DFT results

Crystal  Symmetry  Theory  Result
cubic barium chromium niobium oxide (Ba<sub>2</sub>CrNbO<sub>6</sub>)  Fm-3m  r2SCAN+U  shortest Nb–O bond length 2.00 Å; shortest Cr–O bond length 2.03 Å; shortest Ba–O bond length 2.85 Å
hexagonal strontium gold antimonide (SrAuSb)  P6<sub>3</sub>/mmc  r2SCAN+rVV10  shortest Au–Sb bond length 2.71 Å; shortest Sr–Sb bond length 3.47 Å